First-principles data

crystal & space group & case & theory & remark & result \\
\hline
SC16 GaAs & Pa$\bar{3}$, cubic & - & CHGNet 0.3.0+D3(BJ) (machine-learned potential) & - & wavenumber of the lowest-lying optical phonon at the Brillouin zone centre (negative if imaginary) 47.63 cm^-1 \\
monoclinic Ga$_{3}$Al$_{2}$As$_{4}$Sb & Cm, monoclinic & - & PET-MAD-S 1.6 (machine-learned potential) & - & bulk modulus B 62 GPa \\
CrB (111)/CuAlS$_{2}$ (101) & - & - & r²SCAN+rVV10 & - & minimum distance across the interface d$_{min}$ 1.96 angstrom; potential step due to the interface dipole 0.339 eV \\
orthorhombic La$_{2}$OSe$_{2}$ & Ibam, orthorhombic & - & PBEsol & - & transverse acoustic velocity v$_{T}$ in polycrystalline form 2.131 km/s; Debye temperature derived from elastic moduli 248.4 K \\
hexagonal NbPdGa & P$\bar{6}$m2, hexagonal & - & PBEsol & - & ρ × λ (directional average) 16.26 10⁻¹⁶ Ω m²; in-plane ρ$_{0}$ × λ (⊥ c) 21.53 10⁻¹⁶ Ω m²; ρλ along the c-axis 10.91 10⁻¹⁶ Ω m²; Poisson's ratio (Voigt–Reuss–Hill average) 0.330; longitudinal acoustic velocity (polycrystalline average) 5.364 km/s; transverse acoustic velocity v$_{T}$ in polycrystalline form 2.703 km/s \\
TlYSe2 & R-3m & - & r²SCAN+rVV10 & - & axial strain ε$_{a}$ (%) at a volume strain of 1% 0.34; percent change in lattice parameter c per 1% change in volume 0.32 \\
tetragonal SrMgPd$_{2}$Ga & I$\bar{4}$m2, tetragonal & - & r²SCAN & - & Re(ε) at 633 nm -13; imaginary permittivity ε″ at 633 nm 9.6 \\
monoclinic Au$_{2}$ZnIn & P2$_{1}$/m, monoclinic & - & r²SCAN & - & 5d-projected local density of states at the Fermi level per eV per gold atom 0.092; 3d-projected local density of states at the Fermi level per eV per zinc atom 0.006; 5s-projected local density of states at the Fermi level per eV per indium atom 0.18; 5p-projected local density of states at the Fermi level per eV per indium atom 0.34 \\
Mg2Ni3In & P63/mmc & - & r²SCAN & - & R at λ = 450 nm 47 %; R at λ = 550 nm 52 %; R at λ = 633 nm 62 %; R at λ = 650 nm 63 % \\
orthorhombic MnRhGe & Pnma, orthorhombic & - & r²SCAN & - & main component V$_{zz}$ of the EFG tensor at Mn -1.30 ×10²¹ V/m²; (V$_{xx}$ − V$_{yy}$)/V$_{zz}$ at the Mn site 0.09; magnitude of the Mn quadrupole coupling constant 10.4 MHz; highest NQR transition frequency for Mn 3.11 MHz; main component V$_{zz}$ of the EFG tensor at Rh -2.31 ×10²¹ V/m²; (V$_{xx}$ − V$_{yy}$)/V$_{zz}$ at the Rh site 0.32 \\
rhombohedral Rb$_{2}$HfW$_{3}$O$_{12}$ & R$\bar{3}$m, rhombohedral & - & r²SCAN & - & average Bader charge of Rb 0.93 e; average Bader charge of Hf 2.75 e; average Bader charge of W 3.20 e; average Bader charge of O -1.18 e \\
rhombohedral La$_{3}$Zn$_{2}$Sb$_{3}$O$_{14}$ & R$\bar{3}$m, rhombohedral & electrons in the conduction band & r²SCAN + spin-orbit coupling & - & maximum S²σ/τ at 300 K 2.5 ×10¹⁰ W/(m K² s); maximum S²σ/τ at 600 K 7.0 ×10¹⁰ W/(m K² s); maximum S²σ/τ at 900 K 12 ×10¹⁰ W/(m K² s) \\
rhombohedral Ti$_{2}$ZnC & R$\bar{3}$m, rhombohedral & - & r²SCAN & - & R at λ = 450 nm 48 %; R at λ = 550 nm 43 %; R at λ = 633 nm 47 %; R at λ = 650 nm 47 % \\
tetragonal Hg$_{3}$BeS$_{4}$ & I$\bar{4}$2m, tetragonal & - & r²SCAN & - & ordinary refractive index 2.834; refractive index n$_{c}$ (E ∥ c) 2.780 \\
monoclinic Na$_{3}$Cr$_{2}$MoO$_{6}$ & C2/m, monoclinic & - & r²SCAN+U shifted to the HSE06 gap & - & long-wavelength refractive index 2.02; ε$_{∞}$ 4.07; n(589 nm) 2.07; long-wavelength birefringence 0.170; birefringence Δn at 589 nm 0.196; Abbe no. 26 \\
cubic ZnIn2S4 & Fd-3m & - & r²SCAN & - & Fröhlich α for holes 1.8; Fröhlich α for electrons 0.56 \\
lanthanum-hafnium-oxygen glass (18.2 at.% La, 18.2 at.% Hf and 63.6 at.% O) & - & substitutional Ti impurity at the Hf site (Ti$_{\mathrm{Hf}}$), averaged over sites & HSE06 & this method failed its lab check; a learned potential made the glass; only 3 of 6 sites gave a value & effective Hubbard correlation energy U of the defect in the -1 charge state 0.89 eV \\
orthorhombic LaRhAl & Pnma, orthorhombic & - & r²SCAN & - & V/N 21 A^3/atom \\
YHf4N6 & Cmcm & - & r²SCAN & - & density 10.79 g/cm³; energy above the lowest-energy combination of other phases -57 meV atom⁻¹; cohesive energy of the solid 7.27 eV atom⁻¹; electronic density of states at the Fermi level N(E$_{F}$) 0.10 per eV per atom \\
SnInO4 & I-4m2 & - & r²SCAN & - & density 5.718 g/cm³; mean NN distance 2.062 angstrom; unit-cell edge length a 4.063 angstrom; lattice parameter c 10.47 angstrom; mean distance between the indium site and the 6 closest atoms 2.157 angstrom \\
TmNiAl4 & Cmcm & - & r²SCAN & - & Im ε$_{inter}$ at ħω = 0.5 eV 59; Im ε$_{inter}$ at ħω = 0.75 eV 41; Im ε$_{inter}$ at ħω = 1 eV 34; Im ε$_{inter}$ at ħω = 1.25 eV 32; Im ε$_{inter}$ at ħω = 1.5 eV 33; Im ε$_{inter}$ at ħω = 2 eV 25 \\
tetragonal Ca$_{2}$Mg$_{2}$GeSi & P4mm, tetragonal & electrons in the conduction band & r²SCAN + spin-orbit coupling & The undoped crystal's own electrons and holes change the coefficient by 10 μV/K or more up to 10¹⁸ per cm³ at 300 K, up to 10¹⁹ at 600 K and up to 10²⁰ at 900 K, and the second set's often at heavier doping and lower temperature too. Those values, of which some even have their sign reversed, hang on the gap, and on giving electrons and holes the same relaxation time. r2SCAN usually makes a gap too narrow. HSE06 gives these bands a gap of 0.45 eV & Seebeck coefficient (1e+18 cm⁻³ doping, 600 K) 31 μV/K; Seebeck coefficient (1e+19 cm⁻³ doping, 600 K) -157 μV/K; Seebeck coefficient (1e+20 cm⁻³ doping, 600 K) -232 μV/K; Seebeck coefficient (1e+21 cm⁻³ doping, 600 K) -95 μV/K \\
rhombohedral Rb$_{4}$TlLa$_{3}$O$_{8}$ & R$\bar{3}$m, rhombohedral & - & r²SCAN & - & Tl–O nearest-neighbor distance 2.42 angstrom; La–O nearest-neighbor distance 2.43 angstrom; Rb–O nearest-neighbor distance 2.93 angstrom \\
monoclinic Na$_{3}$UNp$_{2}$N$_{6}$ & C2/m, monoclinic & - & HSE06 & - & computed energy gap 0.5 eV \\